formula; method; rise of the highest Raman-active line for 1% of linear compression [cm⁻¹]
MnP-type IrSi; r2SCAN; 32.9